DFT results

* Cd3S2Te (P-3m1, trigonal): LDA unit-cell volume (Z = 1) 130.7 Å³
* YSbI6 (R3): r2SCAN+D3(BJ) conventional cell volume (hexagonal axes) 1017 Å³, number of atoms in the cell 24, volume per atom 42.36 Å³
* rock-salt ZrC (Fm-3m, cubic): GGA-PBE unit cell volume 103.9 Å³, number of formula units Z 4, volume per atom 12.99 Å³
* LuAlGa2O6 (Cm, monoclinic): MACE-MPA-0+D3(BJ) (machine-learned potential) unit cell volume 226.6 Å³, number of formula units Z 2, volume per atom 11.33 Å³
* L12 NbRh3: revPBE unit cell volume (Z = 1) 59.81 Å³
* LiSbTe2 (P-3m1): r2SCAN+rVV10 volume of the conventional unit cell (Z = 1) 112.8 Å³, volume per atom 28.19 Å³
* CeAl4 (I4/mmm, tetragonal): GGA-PBEsol unit-cell volume (Z = 2) 198.4 Å³
* Y2ZnTiO6 (R3, rhombohedral): r²SCAN unit cell volume (hexagonal axes, Z = 3) 358.5 Å³
* La2Cu2GeZn (P-6m2, hexagonal): SG4 cell volume (6 atoms) 127.9 Å³
* BaPdGe3 (I4mm, tetragonal): r²SCAN conventional cell volume 218.0 Å³, number of formula units Z 2
* MgAu2Sn (Fm-3m, cubic): r²SCAN unit cell volume 310.0 Å³, number of formula units Z 4
* SiCN2 (Pmn21, orthorhombic): r²SCAN conventional cell volume (Z = 2) 71.52 Å³
* Ca5Ga4Pb (P4/mmm): HISS+SOC cell volume V (10 atoms) 258.8 Å³
* Sc3Ir2PdAl3 (P-62m, hexagonal): r²SCAN cell volume (9 atoms) 154.4 Å³
* BeCdSnPbP4 (I-4): HSE unit cell volume (Z = 2) 367.3 Å³
* PrCuSn (P63mc, hexagonal): r²SCAN cell volume (Z = 2) 142.6 Å³